Simulation summary

PBE+D3(BJ) gives an atomically thin sheet of Bi2Se2Te (two layers, turned 180°, Se over Bi) a binding energy of the two layers of 0.382 J/m².
DFT (LDA) predicts that an atomically thin sheet of ordered In0.5Ga0.5Te (two layers, turned 180°, Te over In) has a binding energy of the two layers of 0.163 J/m².
DFT (LDA) gives an atomically thin sheet of MoSeTe (two layers, parallel, Te over a hollow) a binding energy of the two layers of 0.259 J/m².
PET-OMat-S+D3(BJ) (machine-learned potential) gives an atomically thin sheet of InSbSe2Te (two layers, parallel, Te over Se) a binding energy of the two layers of 0.241 J/m².
PET-OMAD-S+D3(BJ) (machine-learned potential) gives a sheet of SnS2 (two layers, parallel, S over a deeper S) a binding energy of the two layers of 0.466 J/m².
r2SCAN+D3(BJ) gives an atomically thin sheet of InGaSSe (two layers, turned 180°, Se over In) a binding energy of the two layers of 0.253 J/m².
PBE+D3(BJ) predicts that an atomically thin sheet of MoSe2 (two layers, parallel, Se over Mo) has a binding energy of the two layers of 0.536 J/m².
MACE-MPA-0+D3(BJ) (machine-learned potential) predicts that an atomically thin sheet of InGaSeTe (two layers, parallel, Se over a hollow) has a binding energy of the two layers of 0.358 J/m².